DFT results

When the (010) surface of SrMn(SeO3)2 (P21/c) (top layer O, then half a layer of Se, O and SrO, from the bulk band edges) is calculated with r2SCAN+U, the surface ionization potential (IP) is 6.66 eV.

We ran r²SCAN on intermetallic CaAu2Al3 (C2/m) and found that its volume-specific absorption cross-section σ_abs/V of a small sphere in H₂O (400–700 nm) is 21 μm²/μm³ and its volume-specific absorption cross-section σ_abs/V of a small sphere in H₂O (700–1350 nm) is 4.7 μm²/μm³.

When SrIr2In2 (I4/mmm) is calculated with PBEsol with spin–orbit coupling, the energy below which phonons contribute half of the electrical resistivity at 77 K is 7.9 meV.

When V5Ge3B (P63/mcm) is calculated with r²SCAN, the magnitude of C_Q(B) is 0.631 MHz and the highest NQR transition frequency for B is 0.315 MHz.

When K2GeOS2 (C2/m) is calculated with r2SCAN+rVV10, the main component V_zz of the EFG tensor at Ge is 9.81 ×10²¹ V/m², the asymmetry parameter η of the Ge EFG tensor is 0.51, the magnitude of C_Q(Ge) is 46.5 MHz, the highest NQR transition frequency for Ge is 7.59 MHz, the main component V_zz of the EFG tensor at O is -9.34 ×10²¹ V/m² and the asymmetry parameter η of the O EFG tensor is 0.85.

When Cs2CO3 (P21/c) is calculated with SCAN, the a-axis length is 6.111 angstrom, the lattice constant b is 10.170 angstrom, the unit cell dimension c is 8.155 angstrom and the angle between the a and c axes is 97.33 degrees.

We ran r²SCAN on intermetallic V2Rh3Ir3 (Pmmm) and found that its shortest Rh–Ir bond length is 2.67 angstrom, its NN Rh–Rh separation is 2.67 angstrom and its shortest V–Ir bond length is 2.67 angstrom.

We ran r²SCAN on intermetallic La3Ni2Rh7 (R-3m) and found that its real part of the dielectric function at 633 nm is -8.7 and its Im(ε) at 633 nm is 26.